VNi₄Pt₄ (P1) | r²SCAN | unit-cell volume (Z = 1) 117.5 Å³ | volume per atom 13.05 Å³
NaAlSTe (Pmm2) | GGA-PBEsol | unit cell volume 111.8 Å³ | number of atoms in the cell 4 | volume per atom 27.95 Å³
C₁₆H₈N₂ (P1̄) | rVV10 | unit cell volume (Z = 1) 263.1 Å³
γ-copper iodide (F4̄3m) | GFN1-xTB (tight binding) | volume of the conventional unit cell (8 atoms) 237.5 Å³
Sc₂Co₃Al (P6₃/mmc) | GGA-PBEsol | cell volume 163.9 Å³ | number of atoms in the cell 12 | volume per atom 13.66 Å³
GaAl₇P₈ (F4̄3m) | r2SCAN+rVV10 | volume of the conventional unit cell 1307 Å³ | number of atoms in the cell 64
Y5InN6 (C2/m) | GGA-PBEsol | unit cell volume (Z = 2) 336.9 Å³ | volume per atom 14.04 Å³
Co₃Cu₅ (R3̄m) | r²SCAN | conventional cell volume (hexagonal axes, Z = 3) 270.6 Å³ | volume per atom 11.28 Å³
V₃TcB₄ (Pmm2) | r²SCAN | unit cell volume 73.20 Å³ | number of atoms in the cell 8
CoGe2 (Cmce) | r²SCAN | unit cell volume 338.4 Å³ | number of formula units Z 8
Ti5Mo (Cmmm) | GGA-PBEsol | unit cell volume (Z = 2) 196.0 Å³ | volume per atom 16.33 Å³
L12 TaRh₃ | BEEF-vdW | unit cell volume 59.60 Å³ | number of atoms in the cell 4
chalcopyrite AGSe | LAK | unit cell volume (Z = 4) 422.4 Å³
La₃FeSn (P4mm) | HSE | unit cell volume 144.4 Å³ | number of formula units Z 1 | volume per atom 28.88 Å³
Cd₂BeO₃ (Pca2₁) | r²SCAN | unit cell volume 267.6 Å³ | number of formula units Z 4 | volume per atom 11.15 Å³
CuBS₂ (Pna2₁) | r2SCAN+rVV10 | unit-cell volume 223.7 Å³ | number of atoms in the cell 16
Be6As3P (C2) | r²SCAN | volume of the conventional unit cell 286.8 Å³ | number of formula units Z 2
BaMg₆Ag₃Au (P6̄m2) | PET-OMAD-S (machine-learned potential) | volume of the conventional unit cell 241.8 Å³ | number of formula units Z 1 | volume per atom 21.98 Å³
Ti₆GaAs₂ (P6̄2m) | r²SCAN | unit cell volume (Z = 1) 145.3 Å³
Mg₂Zn₃Se₃S₂ (Cm) | MACE-MPA-0+D3(BJ) (machine-learned potential) | unit-cell volume 453.2 Å³ | number of formula units Z 2
chalcopyrite ZnSiAs2 (I-42d) | PET-OMat-S (machine-learned potential) | unit cell volume 355.9 Å³ | number of formula units Z 4 | volume per atom 22.25 Å³
ScNb₄GaB₂ (I4/mcm) | r²SCAN | unit cell volume 471.0 Å³ | number of atoms in the cell 32
3R-tungsten disulphide (R3m) | SevenNet-l3i5+D3(BJ) (machine-learned potential) | volume of the conventional unit cell (hexagonal axes) 155.9 Å³ | number of formula units Z 3
Cr₃Ge₅Se₂Te₆ (Cm) | PET-OMat-S (machine-learned potential) | unit-cell volume (32 atoms) 803.0 Å³
LuAl₃O₆ (R3) | MACE-MPA-0 (machine-learned potential) | cell volume (hexagonal axes, Z = 3) 292.5 Å³
MgHfCu₂Ga₂ (P3̄m1) | BEEF-vdW | unit cell volume (6 atoms) 99.16 Å³ | volume per atom 16.53 Å³
MnRhSn (P6₃/mmc) | r²SCAN | conventional cell volume (Z = 2) 99.66 Å³
RbCd2Zn2As3 (P-4m2) | PET-OMat-S (machine-learned potential) | unit cell volume (8 atoms) 207.6 Å³ | volume per atom 25.95 Å³
HfZrAs2S2 (Imm2) | r²SCAN | volume of the unit cell 229.6 Å³ | number of atoms in the cell 12 | volume per atom 19.13 Å³
Ni₃CuAl₃ (R3m) | GGA-PBEsol | conventional cell volume (hexagonal axes) 260.6 Å³ | number of atoms in the cell 21
CsTmCdTe3 (Cmcm) | revPBE | volume of the conventional unit cell 979.2 Å³ | number of atoms in the cell 24
Cs2KRbO4Cl2 (Cm) | r2SCAN+D4 | volume of the conventional unit cell 557.7 Å³ | number of atoms in the cell 20